DFT results

Task: estimate the r²SCAN result for hexagonal YCo3GeB (P6/mmm, no. 191).
Answer: largest spin moment within a sphere 0.25 μB

Task: estimate the r²SCAN result for triclinic Hf2ON2 (P1, no. 1).
Answer: shear modulus 108 GPa, Young's modulus 279 GPa, Poisson ratio 0.29, density 10.5 g/cm³, hydrostatic bulk modulus 225 GPa and universal anisotropy index 0.03

Task: estimate the r²SCAN result for rhombohedral Cu2RuCl6 (R-3, no. 148).
Answer: Curie temperature 157 K, mean field temperature 213 K, Curie Weiss temperature 213 K and magnon bandwidth 79 meV

Q: What does r²SCAN give for orthorhombic La3Rh2Pd2Ge4 (Immm, no. 71)?
A: The states at the Fermi level per eV per atom of its element (La 5d) is 0.59, the states at the Fermi level per eV per atom of its element (La 4f) is 0.093, the states at the Fermi level per eV per atom of its element (Rh 4d) is 0.53, the states at the Fermi level per eV per atom of its element (Pd 4d) is 0.34, the states at the Fermi level per eV per atom of its element (Ge 4s) is 0.028 and the states at the Fermi level per eV per atom of its element (Ge 4p) is 0.56.

Q: What does r2SCAN+rVV10 give for Fm-3m NaBr(100) on I4/mmm Ba3In2O6(001)?
A: The work of separation is 0.780 J/m², the shortest distance across is 2.35 Å and the interface dipole is 1.59 eV.

Q: What does r²SCAN give for the tetragonal Hf2Pd2InBi (110) surface (I-42d, no. 122) (Hf2Pd2InBi-terminated, with Hf2Pd2InBi beneath)?
A: The outer atoms move out from slab middle (Pd) is -0.11 Å, the outer atoms move out from slab middle (Hf) is -0.15 Å, the outer atoms move out from slab middle (In) is 0.09 Å and the outer atoms move out from slab middle (Bi) is 0.28 Å.

Task: estimate the r²SCAN result for β-PbF2.
Answer: r2SCAN gap without the coupling 4.93 eV
Experimentally, it has a band gap of 5.0 eV (CaF2 type, approximate).

Q: What does r²SCAN give for monoclinic Rh2Ga9 (Pc, no. 7)?
A: The elastic constant (C44) is 60.2 GPa, the elastic constant (C55) is 38.2 GPa, the elastic constant (C66) is 56.7 GPa, the elastic constant (C15) is -13.4 GPa, the elastic constant (C25) is 1.6 GPa and the elastic constant (C35) is -11.2 GPa.

Q: What does mBEEF give for trigonal Mn2SiMoC4 (P3m1, no. 156)?
A: The density of states within about 0.2 eV of the Fermi level is 0.268 states/eV per atom, the spin polarisation near the Fermi level is 55.92 % and the largest spin moment on one atom is 3.126 μB.

Task: estimate the r²SCAN result for Pd4CuAg3 (I4/mmm).
Answer: quadrupole coupling size (Cu) 5.73 MHz and highest NQR line (Cu) 2.86 MHz

Task: estimate the PET-MAD-S 1.6 (machine-learned potential) result for trigonal CuGaSe2 (P3m1, no. 156).
Answer: lowest optical phonon at the zone centre (negative if imaginary) 53.99 cm⁻¹

Task: estimate the r²SCAN result for tetragonal Pd4Pt4Sn (I4/mmm, no. 139).
Answer: absorption of a small sphere in water (400 to 700 nm) 16 μm²/μm³ and absorption of a small sphere in water (700 to 1350 nm) 3.3 μm²/μm³

Q: What does r2SCAN+rVV10 shifted to the HSE06 gap give for triclinic CsYGe2Cl8 (P-1, no. 2)?
A: The onset of direct absorption at 1 per μm is 4.40 eV, the computed onset above band gap is 0.05 eV, the onset of direct absorption at 10 per μm is 4.53 eV, the direct absorption at 589 nm is 0.00 per μm and the efficiency of an ideal solar cell 0.5 μm thick by direct absorption is 0.0 %.

Task: estimate the r²SCAN result for Y4Zr3O12 (P-1).
Answer: electron effective mass 1.80 electron masses

Task: estimate the r²SCAN result for orthorhombic Y2Zn4Al3 (Cmce, no. 64).
Answer: field gradient Vzz (Y) 4.23 ×10²¹ V/m² and field gradient's asymmetry (Y) 0.01

Task: estimate the r²SCAN result for rhombohedral ordered Rb0.5K1.5O3 (R-3c, no. 167).
Answer: field gradient Vzz (Rb) 4.43 ×10²¹ V/m², field gradient's asymmetry (Rb) 0.00, quadrupole coupling size (Rb) 14.3 MHz, highest NQR line (Rb) 7.15 MHz, field gradient Vzz (K) -2.40 ×10²¹ V/m² and field gradient's asymmetry (K) 0.52